Calculated properties

CdHgSTe in P3m1 was studied in Stillinger-Weber (force field) (remark: without LO-TO splitting), where its highest zone-center phonon frequency equals 328 cm⁻¹.
Within PBE+D3, a sheet of Sn3ZnO4 in Amm2 (2 layers) is found to have a cleavage energy of 0.4 J/m².
Within DFT-PBEsol, AuCu3-type In₃Sc (remark: doubtful) is found to have a mean Fermi velocity of 5.948 10⁵ m/s.
beta-cristobalite SiO₂ in I4̄2d ((001) biaxial strain, ε = -1.5%) was studied in PBE+D3(BJ), where its computed band gap equals 6.8 eV. When unstrained SiO2 (phase not stated) is measured, the band gap is 9.0 eV (indirect).